{"compound": "NaRhSe2", "space_group": "No. 160", "method": "r2SCAN", "isotropic average of the lattice thermal conductivity tensor at 300 K [W/(m K)]": 5.135, "lattice thermal conductivity perpendicular to the c axis at 300 K [W/(m K)]": 6.958, "c-axis component of the lattice thermal conductivity tensor at 300 K [W/(m K)]": 1.489, "lattice thermal conductivity (κxx + κyy + κzz)/3 at 300 K with one isotope per element [W/(m K)]": 5.198}
{"compound": "InAlP2", "space_group": "P3m1", "system": "-1.5% biaxial strain in the (0001) plane", "method": "PET-MAD-S 1.6+D3(BJ) (machine-learned potential)", "isotropic average of the lattice thermal conductivity tensor at 300 K [W/(m K)]": 38.68, "lattice thermal conductivity perpendicular to the c axis at 300 K [W/(m K)]": 44.53, "c-axis component of the lattice thermal conductivity tensor at 300 K [W/(m K)]": 26.99, "lattice thermal conductivity (κxx + κyy + κzz)/3 at 300 K with one isotope per element [W/(m K)]": 38.83}